DFT results

tetragonal BeS in P4/nmm was studied in PBEsol+D3, where its unit cell volume (4 atoms) equals 60.34 Å³.